Simulation summary

According to r2SCAN, GdAg4Cd (F-43m, No. 216) has a total magnetic moment per atom of 0.00 μB/atom.

According to r2SCAN, InZr2SiN5 (C2/c, No. 15) has a total magnetic moment per atom of 0.00 μB/atom.

At the r2SCAN level, MnNi3Cu (C2, No. 5) shows a total magnetic moment per atom of 1.14 μB/atom.

At the r²SCAN+U level, Li2CrW2O8 (P-1, No. 2) (remark: the magnetic order is undecided) shows a total magnetic moment per atom of 0.31 μB/atom.